r2SCAN gives cobalt monosilicide (P2_1/c) a unit cell volume of 84.37 Å³ and a number of formula units Z of 4. r2SCAN gives Ti6ZnIn (P4/mmm) a unit cell volume (8 atoms) of 137.1 Å³.